First-principles data

crystal & symmetry & functional & result \\
\hline
Co2CrAl & Fm-3m & PBEsol & plasma energy (carriers by spin, majority) 2.5 eV; states at Fermi level (carriers by spin, majority) 1.29 per eV per atom; electron phonon coupling lambda (carriers by spin, majority) 0.57; transport electron phonon coupling (carriers by spin, majority) 0.78 \\
hexagonal Zr$_5$ZnSb$_3$ & P6$_3$/mcm & r2SCAN & plasma energy 2.5 eV; root mean square Fermi speed 0.36 ×10⁶ m/s; coupling weighted logarithmic mean phonon energy 17 meV; coupling weighted root mean square phonon energy 19 meV; lambda times mean square phonon energy 84 meV²; phonon energy below which half of lambda lies 17 meV \\
orthorhombic BaPtIn$_2$ & Cmcm & r2SCAN & plasma energy 3.8 eV; root mean square Fermi speed 0.61 ×10⁶ m/s; states of both spins at Fermi level 0.40 per eV per atom; electron phonon coupling lambda 0.36; transport electron phonon coupling 0.36; phonon energy below which half of the transport coupling lies 8.9 meV \\
hexagonal Zr$_3$RhIrIn$_3$ & P-6 & PBEsol + SOC & plasma energy 3.1 eV; root mean square Fermi speed 0.43 ×10⁶ m/s; coupling weighted logarithmic mean phonon energy 14 meV; coupling weighted root mean square phonon energy 16 meV; lambda times mean square phonon energy 77 meV²; phonon energy below which half of lambda lies 14 meV \\
SrAg5 & P6/mmm & r2SCAN & plasma energy (a) 5.5 eV; plasma energy (c) 8.2 eV \\
orthorhombic MoB & - & r2SCAN & plasma energy 6.9 eV; root mean square Fermi speed 0.66 ×10⁶ m/s; coupling weighted logarithmic mean phonon energy 30 meV; coupling weighted root mean square phonon energy 39 meV; lambda times mean square phonon energy 860 meV²; phonon energy below which half of lambda lies 26 meV \\